Crystal, Symmetry, Theory, Formation energy per atom [eV atom⁻¹]
RbHg₂Cl₅, "P2₁/m, no. 11", r2SCAN+rVV10, -1.22